Simulation summary

[r²SCAN, harmonic, at constant volume] HfTaWB₂ (hafnium tantalum tungsten boride) [P4₂/mnm, tetragonal]: constant-volume heat capacity at 298 K (r2SCAN, harmonic approximation) = 100.0 J/(mol K)
[r²SCAN, harmonic, at constant volume] Y2AlTe [Cmcm]: constant-volume heat capacity at 298 K (r2SCAN, harmonic approximation) = 94.8 J/(mol K)
[r²SCAN, harmonic, at constant volume] Na₃HgF₇ (sodium mercury fluoride) [P1, triclinic]: constant-volume heat capacity at 298 K (r2SCAN, harmonic approximation) = 246 J/(mol K)
[r²SCAN+rVV10, harmonic, at constant volume] Hf₃GeO₈ [I4̄2m, tetragonal]: constant-volume heat capacity at 298 K (r2SCAN, harmonic approximation) = 218 J/(mol K)
[r²SCAN+rVV10, harmonic, at constant volume] Sc2Te2Se [R-3m]: constant-volume heat capacity at 298 K (r2SCAN, harmonic approximation) = 119.0 J/(mol K)
[r²SCAN+rVV10, harmonic, at constant volume] Al₂O₅C [P1̄, triclinic]: constant-volume heat capacity at 298 K (r2SCAN, harmonic approximation) = 116.8 J/(mol K)
[r²SCAN, harmonic, at constant volume] MgSn(BO3)2 [R-3]: constant-volume heat capacity at 298 K (r2SCAN, harmonic approximation) = 152 J/(mol K)
[r²SCAN, harmonic, at constant volume] Nb₁₁RuSi₂₄ (niobium ruthenium silicide) [C222, orthorhombic], element: Ru: constant-volume heat capacity at 298 K (r2SCAN, harmonic approximation) = 774 J/(mol K)
[r²SCAN, harmonic, at constant volume] SrZn₁₂ intermetallic [Fm3̄c, cubic]: constant-volume heat capacity at 298 K (r2SCAN, harmonic approximation) = 311 J/(mol K)
[r²SCAN, harmonic, at constant volume] V₃Sr₂Ba₂TlO₁₂ [I4₁/acd, tetragonal]: constant-volume heat capacity at 298 K (r2SCAN, harmonic approximation) = 392 J/(mol K)
[r²SCAN, harmonic, at constant volume] Sc₂C (scandium carbide) [P3̄m1, trigonal]: constant-volume heat capacity at 298 K (r2SCAN, harmonic approximation) = 62.1 J/(mol K)
[r²SCAN, harmonic, at constant volume] Ti₄Au₄N₃ (titanium gold nitride) [R3̄m, rhombohedral]: constant-volume heat capacity at 298 K (r2SCAN, harmonic approximation) = 229 J/(mol K)
[r²SCAN, harmonic, at constant volume] Al2B5 [C2/m]: constant-volume heat capacity at 298 K (r2SCAN, harmonic approximation) = 104.3 J/(mol K)
[r²SCAN, harmonic, at constant volume] LaScS₃ (lanthanum scandium sulfide) [Pnma, orthorhombic], element: La: constant-volume heat capacity at 298 K (r2SCAN, harmonic approximation) = 114.5 J/(mol K)
[r²SCAN, harmonic, at constant volume] AgCu2TaS4 [P-42m]: constant-volume heat capacity at 298 K (r2SCAN, harmonic approximation) = 181.6 J/(mol K)
[r²SCAN+rVV10, harmonic, at constant volume] Tl₂MnSnTe₄ (thallium manganese tin telluride) [I4̄2m, tetragonal]: constant-volume heat capacity at 298 K (r2SCAN, harmonic approximation) = 195.2 J/(mol K)
[r²SCAN, harmonic, at constant volume] α-AlLiH₄: constant-volume heat capacity at 298 K (r2SCAN, harmonic approximation) = 76.8 J/(mol K); vs observed: heat capacity = 83.18 J/(mol K) (298 K)
[r²SCAN, harmonic, at constant volume] Be₃₂OSe₃₁ [P4̄3m, cubic], element: O: constant-volume heat capacity at 298 K (r2SCAN, harmonic approximation) = 1261 J/(mol K)
[r²SCAN, harmonic, at constant volume] Sc₂Pt₅Al intermetallic [Pbam, orthorhombic]: constant-volume heat capacity at 298 K (r2SCAN, harmonic approximation) = 188.0 J/(mol K)
[r²SCAN+rVV10, harmonic, at constant volume] Ni₃GaTe₂ (nickel gallium telluride) [P6₃/mmc, hexagonal]: constant-volume heat capacity at 298 K (r2SCAN, harmonic approximation) = 141.0 J/(mol K)
[r²SCAN, harmonic, at constant volume] Ti₄Ag₉C₃ (titanium silver carbide) [R3̄m, rhombohedral]: constant-volume heat capacity at 298 K (r2SCAN, harmonic approximation) = 341 J/(mol K)
[r²SCAN, harmonic, at constant volume] SrRh₄Si₃ (strontium rhodium silicide) [P2₁/m, monoclinic]: constant-volume heat capacity at 298 K (r2SCAN, harmonic approximation) = 180.8 J/(mol K)
[r²SCAN, harmonic, at constant volume] Ag₂HfTe₃ (silver hafnium telluride) [C2/m, monoclinic]: constant-volume heat capacity at 298 K (r2SCAN, harmonic approximation) = 146.4 J/(mol K)
[r²SCAN, harmonic, at constant volume] Nb3Rh [Pm-3n]: constant-volume heat capacity at 298 K (r2SCAN, harmonic approximation) = 94.4 J/(mol K)